Crystal  Space group  Method  Result
Sc2Rh2In3  C2/m  r²SCAN  volume of the conventional unit cell (14 atoms) 277.3 Å³
MgScGaO4  Imma  GGA-PBEsol  cell volume 304.4 Å³; number of formula units Z 4
Tl2Pu3TeO12  C2  r²SCAN  unit-cell volume 653.8 Å³; number of formula units Z 2; volume per atom 18.16 Å³
pyrochlore cadmium pyroniobate  -  r²SCAN  unit-cell volume 1122 Å³; number of formula units Z 8
K4In3AlP4  Pm  r²SCAN  unit-cell volume 338.9 Å³; number of atoms in the cell 12
CsKF3  P2_1/m  r²SCAN  volume of the conventional unit cell 208.2 Å³; number of formula units Z 2
Cu3Cd  Pm-3m  MACE-MPA-0 (machine-learned potential)  unit cell volume (4 atoms) 56.54 Å³
Pt2S3Te  Pm  r²SCAN+D3(BJ)  unit cell volume (6 atoms) 120.8 Å³; volume per atom 20.14 Å³